Simulation summary

BEEF-vdW run on Nb₄WSe₁₀ in R3m, No. 160 (remark: doubtful: it includes the strain energy of another functional's geometry) finished: formation energy per atom = -0.74 eV/atom
r2SCAN run on TlF3 in Pnma finished: conduction-band density-of-states effective mass = 0.32 m0, 300 K effective density of conduction-band states N_C = 4.5e+18 per cm³, energy distance from the lowest conduction band to the next = 2.86 eV, effective mass of a hole (m*_h) = 7.8 m0, valence-band density-of-states effective mass = 19 m0, hole effective density of states (Nv) at room temperature = 2e+21 per cm³
r2SCAN run on SmZnPO in R3̄m, No. 166 finished: constant-volume specific heat capacity at 298 K = 0.334 J g⁻¹ K⁻¹
r2SCAN run on BaY2ZnO5 in Pnma finished: shear modulus μ = 67.9 GPa, elastic modulus = 175 GPa, Poisson ratio = 0.29, theoretical density = 6.14 g/cc, inverse volume compressibility = 138 GPa, universal anisotropic index = 0.67
r²SCAN+rVV10 run on CdBeTe₂ in Cm, No. 8 finished: phonon cutoff frequency = 467 1/cm, frequency of the highest longitudinal optical (LO) mode at the Γ point = 461 1/cm, mean phonon frequency = 182 1/cm, θ_D (from mean phonon frequency) = 349 K, largest gap in the phonon spectrum = 177 1/cm, vibrational energy at 0 K = 33.8 meV per atom
r2SCAN run on YCo₂Cu₃ in Cmmm, No. 65 finished: maximum atomic magnetic moment μ_max = 1.64 μB, magnetisation μ_0M = 0.00 T, modulus of the electron spin polarization P(E_F) = 0.00 %, min(E_non-FM) − E_FM = -44 meV per magnetic atom
r2SCAN run on Mg3Zn in Cmcm finished: shear modulus μ = 27.4 GPa, elastic modulus = 68.9 GPa, Poisson ratio = 0.26, theoretical density = 2.88 g/cc, inverse volume compressibility = 46.7 GPa, universal anisotropic index = 0.22; vs expt.: Mg3Zn (amorphous): density 2.65 g/cm³ (metallic glass)
r2SCAN run on Gd2Sn1.5Ru0.5O7 in Fd-3m, random alloy finished: site-averaged size of the atomic-sphere spin moment on gadolinium = 6.85 μB, site-averaged size of the atomic-sphere spin moment on ruthenium = 1.23 μB
r2SCAN run on Y₄AlS₃ in Cmmm, No. 65 finished: shear modulus μ = 49.4 GPa, elastic modulus = 123 GPa, Poisson ratio = 0.24, theoretical density = 4.38 g/cc, inverse volume compressibility = 78.7 GPa, universal anisotropic index = 1.0
r2SCAN run on Ba₂NbSbO₆ in R3, No. 146 finished: calculated band-gap energy = 2.54 eV
HSE06 run on CsSrFe₃O₆ in P2₁, No. 4 finished: formation energy per atom = -1.99 eV/atom
r2SCAN run on Fe₂Ni₅Rh₅ in C2/m, No. 12 finished: Fe magnetic moment = 3.25 μB
r2SCAN run on CaRhIn₂ in Cmcm, No. 63 finished: NN Rh–In separation = 2.76 angstrom, NN Ca–Rh separation = 2.90 angstrom
PBEsol run on BaSr₃Ni₄Si₄ in I4mm, No. 107, external pressure of 1 GPa finished: lowest ω_opt(Γ) (< 0 if imaginary) = 79.90 1/cm
MACE-MPA-0 (machine-learned potential) run on LaSnO₂Br in Fmm2, No. 42 finished: formation energy per atom = -2.45 eV/atom
r2SCAN run on RbCO₂N₄ in C2/c, No. 15 finished: electron effective mass along [101] = 2.4 m0